First-principles data

We ran r²SCAN on CrRuAs2 in Pmn21 and found that its chromium 3d density of states at the Fermi energy per eV per chromium atom is 0.41, its ruthenium 4d density of states at the Fermi energy per eV per ruthenium atom is 0.62, its arsenic 4s density of states at the Fermi energy per eV per arsenic atom is 0.022 and its arsenic 4p density of states at the Fermi energy per eV per arsenic atom is 0.17.

We ran HSE06 on PbFeO3 in R-3 and found that its calculated band gap E_g is 0.00 eV.

When trigonal Nb3VSn2C2 in P3m1 is calculated with r²SCAN, the niobium 4d density of states at the Fermi energy per eV per niobium atom is 0.65, the vanadium 3d density of states at the Fermi energy per eV per vanadium atom is 1.41, the tin 5s density of states at the Fermi energy per eV per tin atom is 0.043, the tin 5p density of states at the Fermi energy per eV per tin atom is 0.20 and the carbon 2p density of states at the Fermi energy per eV per carbon atom is 0.096.

We ran MS-B86bl on PtB in I4/mmm and found that its calculated band gap E_g is 0.00 eV.

When orthorhombic dysprosium(III) sulfide (Dy2S3) in Pnma is calculated with r²SCAN (remark: without LO-TO splitting), the highest phonon wavenumber at q = 0 (without LO–TO splitting) is 350 cm-1.

When the point defect H_N in β-silicon nitride in P6_3/m (Wyckoff 2c, x = 1/3, y = 2/3, z = 0.25, under growth conditions that most favour this defect) is calculated with r2SCAN with HSE06 band edges, the formation energy in the +2 charge state with the Fermi level at the valence band maximum is -0.24 eV, the formation energy in the +1 charge state with the Fermi level at the valence band maximum is 2.00 eV, the formation energy in the 0 charge state with the Fermi level at the valence band maximum is 3.95 eV, the formation energy in the -1 charge state with the Fermi level at the valence band maximum is 8.56 eV, the formation energy in the -2 charge state with the Fermi level at the valence band maximum is 12.85 eV and the formation energy in the -3 charge state with the Fermi level at the valence band maximum is 18.66 eV.

We ran r2SCANh on Cu8Sn3MoSe4S8 in Cm and found that its maximum local magnetic moment is 1.15 μ_B and its magnetization is 0.00 T.

We ran PBEsol0 on monoclinic Bi4Te4SeS in P2/m (-0.75% uniaxial strain parallel to [010]) and found that its calculated band gap E_g is 1.39 eV.

We ran BEEF-vdW on monoclinic PtCu6Al7 in P2/m and found that its formation energy per atom is -0.27 eV/atom.

We ran r²SCAN on orthorhombic Fe2NiPt5 in Pbam and found that its iron 3d density of states at the Fermi energy per eV per iron atom is 0.57, its nickel 3d density of states at the Fermi energy per eV per nickel atom is 0.77 and its platinum 5d density of states at the Fermi energy per eV per platinum atom is 0.41.

When cubic barium samarium niobate (Ba2SmNbO6) in Fm-3m is calculated with r²SCAN, the cell volume per atom is 15.7 Å³/atom.

When orthorhombic CaLaCuSeS2 in Cmcm is calculated with r²SCAN, the Fröhlich polaron constant α of conduction electrons is 2.05, the polaronic binding energy of a conduction electron is 66 meV, the polaron effective mass m*_p (electron) is 1.5 mₑ, the Frohlich coupling strength for holes is 2.49 and the binding energy of the hole polaron is 81 meV.

We ran r2SCAN+rVV10 on HfMo2 (111) on top of Li3Sb (111) and found that its shortest nearest-neighbour distance across the interface is 2.71 angstrom and its interfacial dipole shift is 2.15 eV.

When rhombohedral K3MnCrO8 in R3m is calculated with r²SCAN, the largest longitudinal piezoelectric stress constant is 0.10 C/m2, the hydrostatic d coefficient magnitude is 2.1 pC/N, the piezoelectric voltage constant g_33 maximized over crystal orientation is 24.8 mV m/N, the highest thickness coupling coefficient k_t² is 0.3 %, the maximum thickness-shear electromechanical coupling coefficient k² is 0.2 % and the maximum clamped-film piezoelectric constant e_31,f is 0.09 C/m2.

We ran r2SCAN+rVV10 on melt-quenched amorphous Hf22.5Sr16.3O61.2 (remark: a learned potential made the glass) and found that its density ρ is 7.14 g/cm3.

We ran r²SCAN on orthorhombic PdZn3 in Pmmn and found that its plasma frequency is 7.33 eV, its √⟨v_F²⟩ is 10.8 ×10⁵ m/s, its ρ_0 × λ is 10.5 ×10⁻¹⁶ Ω m², its ħω_p,min is 6.32 eV, its ħω_p (max) is 8.97 eV and its best-axis ρλ is 7.21 ×10⁻¹⁶ Ω m².